Calculated properties

Nb4N2SnS [P-6m2], constrained to the Nb4B2SnS lattice
functional: rVV10
average DOS within approximately ±0.2 eV of the Fermi level: 0.833 states/eV per atom

Hf2Mn3Ru [R-3m]
functional: GAM
average DOS within approximately ±0.2 eV of the Fermi level: 0.679 states/eV per atom
degree of spin polarisation around E_F: 35.82 %
largest atomic spin magnetic moment: 2.044 Bohr magnetons

LaPtPdIn [P-6m2], (11-20)-oriented surface, 6.9 Å thin film
functional: r2SCAN+SOC
average DOS within approximately ±0.2 eV of the Fermi level: 0.551 states/eV per atom

V8Mo [I4/mmm], (100)-oriented surface, 8.9 Å thin film
functional: HISS
average DOS within approximately ±0.2 eV of the Fermi level: 0.737 states/eV per atom

Na2Pt3Se4 [Fmmm]
functional: DFT (PBEsol)
average DOS within approximately ±0.2 eV of the Fermi level: 0.074 states/eV per atom

FeCoPt [I4mm], (110)-oriented surface, 7.6 Å thin film
functional: HSEsol
average DOS within approximately ±0.2 eV of the Fermi level: 0.338 states/eV per atom
degree of spin polarisation around E_F: -42.50 %
largest atomic spin magnetic moment: 3.485 Bohr magnetons

EuCo4As3 [P4/mmm]
functional: r2SCAN meta-GGA
average DOS within approximately ±0.2 eV of the Fermi level: 0.524 states/eV per atom
degree of spin polarisation around E_F: 15.50 %
largest atomic spin magnetic moment: 6.462 Bohr magnetons

Y2CoPtB [P4/mmm], +3% (110) biaxial strain
functional: r2SCAN meta-GGA
average DOS within approximately ±0.2 eV of the Fermi level: 0.657 states/eV per atom
strain energy: 20.86 meV atom⁻¹
mean in-plane stress σ_∥ (positive = tensile): 5.931 GPa

GdO2 [Fm-3m]
functional: PBEsol+SOC
average DOS within approximately ±0.2 eV of the Fermi level: 0.730 states/eV per atom
largest atomic spin magnetic moment: 6.587 Bohr magnetons
maximum absolute local orbital moment: 0.034 Bohr magnetons
ΔE relative to C2/m: 177.4 meV atom⁻¹

Y2ZrZn3 [P-3m1], (10-10)-oriented surface, 4.2 Å thin film
functional: DFT (PBEsol)
average DOS within approximately ±0.2 eV of the Fermi level: 1.143 states/eV per atom

ordered TiSiTe0.5Se0.5 [P4mm], constrained to the Zr2Si2TeSe lattice
functional: DFT-LDA
remark: doubtful: a control may not isolate what it is meant to, or may not be quite as described
average DOS within approximately ±0.2 eV of the Fermi level: 0.252 states/eV per atom

LaAuAl [C2/m]
functional: vdW-DF2
average DOS within approximately ±0.2 eV of the Fermi level: 0.625 states/eV per atom

La4Pt3Zn [Pmm2]
functional: r2SCAN meta-GGA
average DOS within approximately ±0.2 eV of the Fermi level: 0.793 states/eV per atom

Co4Pt3 [Imm2]
functional: DFT (PBEsol)
average DOS within approximately ±0.2 eV of the Fermi level: 1.044 states/eV per atom
degree of spin polarisation around E_F: -59.32 %
largest atomic spin magnetic moment: 1.813 Bohr magnetons

V2MoFe [Fm-3m]
functional: mTASK
average DOS within approximately ±0.2 eV of the Fermi level: 0.327 states/eV per atom

V2RhPd [P4/mmm]
functional: DFT-LDA
average DOS within approximately ±0.2 eV of the Fermi level: 1.006 states/eV per atom
mean Fermi velocity ⟨v_F⟩: 3.616 10⁵ m/s

Sm2ZnGa [P4/mmm]
functional: DFT (PBEsol)
average DOS within approximately ±0.2 eV of the Fermi level: 4.025 states/eV per atom
mean Fermi velocity ⟨v_F⟩: 0.720 10⁵ m/s
degree of spin polarisation around E_F: 86.06 %
G_H: 27.26 GPa
VRH-averaged elastic modulus E: 68.28 GPa
stiffness matrix element C11: 64.27 GPa

A15 Nb3Ir, +1.2% (111) biaxial strain
functional: r2SCAN meta-GGA
average DOS within approximately ±0.2 eV of the Fermi level: 0.600 states/eV per atom
strain energy: 4.779 meV atom⁻¹
mean in-plane stress σ_∥ (positive = tensile): 3.998 GPa

FeCo4Pd [P3m1]
functional: r2SCAN meta-GGA
average DOS within approximately ±0.2 eV of the Fermi level: 0.640 states/eV per atom
degree of spin polarisation around E_F: -59.08 %
largest atomic spin magnetic moment: 2.957 Bohr magnetons

Sc2InC [R3m]
functional: DFT (PBEsol)
average DOS within approximately ±0.2 eV of the Fermi level: 0.618 states/eV per atom
mean Fermi velocity ⟨v_F⟩: 3.053 10⁵ m/s

Pt2Ni8Ga [C2/m], (110) surface, 10.4 Å film
functional: HSE06 hybrid DFT
average DOS within approximately ±0.2 eV of the Fermi level: 0.242 states/eV per atom
degree of spin polarisation around E_F: -7.15 %
largest atomic spin magnetic moment: 1.105 Bohr magnetons

Y2Mn2Ga [Cmmm]
functional: HSE06 hybrid DFT
average DOS within approximately ±0.2 eV of the Fermi level: 0.553 states/eV per atom
G_H: 29.42 GPa
VRH-averaged elastic modulus E: 79.48 GPa
Poisson's ratio (Voigt–Reuss–Hill average): 0.351
speed of sound (longitudinal, polycrystalline): 4.578 km/s
polycrystalline shear wave velocity: 2.194 km/s

L10 VPt
functional: DFT (PBEsol)
average DOS within approximately ±0.2 eV of the Fermi level: 0.685 states/eV per atom
mean Fermi velocity ⟨v_F⟩: 4.619 10⁵ m/s

TaZrC [P3m1], constrained to the HfZrC lattice
functional: r2SCAN+rVV10
average DOS within approximately ±0.2 eV of the Fermi level: 1.077 states/eV per atom
mean Fermi velocity ⟨v_F⟩: 2.486 10⁵ m/s
direction-averaged Drude plasma frequency: 3.951 eV
Drude plasma frequency for light polarized in the basal plane: 3.881 eV
ω_p ∥ c: 4.087 eV
product of resistivity and electron mean free path, averaged over directions: 9.448 10⁻¹⁶ Ω m²

Co4PdPt3 [P-6m2], constrained to the Co4Ni3Pd lattice
functional: rSCAN
average DOS within approximately ±0.2 eV of the Fermi level: 0.723 states/eV per atom
degree of spin polarisation around E_F: -62.56 %
largest atomic spin magnetic moment: 1.907 Bohr magnetons

ordered RhCd0.5Hg1.5 [Cmmm]
functional: WC
average DOS within approximately ±0.2 eV of the Fermi level: 0.379 states/eV per atom

Y2ZnIn [Amm2]
functional: HSE12
average DOS within approximately ±0.2 eV of the Fermi level: 0.510 states/eV per atom
mean Fermi velocity ⟨v_F⟩: 4.397 10⁵ m/s

ordered Ni2Ge0.5Si0.5 [P4/mmm]
functional: DFT-LDA
average DOS within approximately ±0.2 eV of the Fermi level: 0.402 states/eV per atom

LaIr2Ga2 [P4/nmm], (100)-oriented surface, 8.5 Å thin film
functional: optB86b-vdW
average DOS within approximately ±0.2 eV of the Fermi level: 0.517 states/eV per atom

V5Ir [Cmmm]
functional: optPBE-vdW
average DOS within approximately ±0.2 eV of the Fermi level: 0.686 states/eV per atom

PrAgPb [P63mc]
functional: r2SCAN meta-GGA
remark: not the ground state
average DOS within approximately ±0.2 eV of the Fermi level: 1.537 states/eV per atom
degree of spin polarisation around E_F: 87.99 %
largest atomic spin magnetic moment: 2.026 Bohr magnetons

ordered Nb0.25Ta0.75 [Immm], under 8 GPa pressure
functional: AM05
average DOS within approximately ±0.2 eV of the Fermi level: 1.269 states/eV per atom
mean Fermi velocity ⟨v_F⟩: 4.859 10⁵ m/s